* Sc2HfVO [P4/mmm], on the lattice of Sc2HfNbO: PBEsol+DMFT γ 46.535 mJ/(mol K²)
* Pt2Pd2Sn, film with its surfaces parallel to the (100) planes, ~9 Å thick ({100} of the parent tetragonal lattice), outermost Pd replaced by Ni: PBEsol+DMFT γ 24.730 mJ/(mol K²)
* spinel ZnTi2O4: PBEsol+DMFT γ 20.293 mJ/(mol K²)
* BaSrRh2O6 [P3m1], biaxial ε_∥ = +1.2%, (0001) plane: PBEsol+DMFT γ 20.00 mJ/(mol K²)
* beta-Cr2N [P-31m]: PBEsol+DMFT γ 12.510 mJ/(mol K²)
* Cr2Pd2C, film with its surfaces parallel to the (10-11) planes, ca. 7 Å thick, in the ordered crystal's own setting, outermost Cr sites occupied by Ti: PBEsol+DMFT γ 10.835 mJ/(mol K²)
* Ni6IrPt [P4/mmm], using the Rh6IrPt cell parameters: PBEsol+DMFT γ 99.44 mJ/(mol K²)
* RuCoNi2 [Imm2]: PBEsol+DMFT γ 30.536 mJ/(mol K²)
* ZrCoPtZn [F-43m]: PBEsol+DMFT γ 25.532 mJ/(mol K²)
* CoTe5 [Cmmm]: PBEsol+DMFT γ 10.554 mJ/(mol K²)
* Sc4Co3Ga [P4/mmm]: PBEsol+DMFT γ 17.712 mJ/(mol K²)
* Nb2GaAl3 [R-3m], using the Hf2GaAl3 cell parameters: PBEsol+DMFT γ 9.576 mJ/(mol K²)